Calculated properties

Compound	Space group	Method	Result
ZrSi₂O₆	C222	r²SCAN	conventional cell volume (18 atoms) 306.7 Å³
Ta2Nb5V5	P2/m	GGA-PBEsol	conventional cell volume 189.3 Å³; number of formula units Z 1
GaAl₂P₂As	Imm2	LDA	conventional cell volume 249.8 Å³; number of atoms in the cell 12; volume per atom 20.81 Å³
IrPtCo2Ni4Si8	Cm	PW91	conventional cell volume (Z = 2) 415.3 Å³
HfSi₃O₈	P2/m	MACE-MPA-0 (machine-learned potential)	conventional cell volume 108.9 Å³; number of formula units Z 1
Ag₃Co₄O₈	R3̄m	r²SCAN	conventional cell volume (hexagonal axes, Z = 3) 472.9 Å³
CrRh2S4	Fd-3m	GGA-PBEsol	conventional cell volume (56 atoms) 929.0 Å³
VMo₂CrO₆	R3	HSE	conventional cell volume (hexagonal axes) 287.5 Å³; number of formula units Z 3; volume per atom 9.582 Å³
La₂MnGaO₆	R3̄	CHGNet 0.3.0 (machine-learned potential)	conventional cell volume (hexagonal axes) 370.7 Å³; number of formula units Z 3
1T-SiTe2	P-3m1	r2SCAN+D3(BJ)	conventional cell volume (3 atoms) 83.30 Å³
In₂S₂Se	I4₁md	r²SCAN	conventional cell volume 624.9 Å³; number of formula units Z 4; volume per atom 31.25 Å³
La2Au2As3	C2/m	r²SCAN	conventional cell volume (28 atoms) 676.8 Å³; volume per atom 24.17 Å³